Calculated properties

According to r2SCAN+rVV10, K₄PdAuH₈ [C2/m, #12] has a maximum directional plasma frequency ωp,max of 2.17 eV and a largest minus smallest principal plasma frequency of 1.09 eV.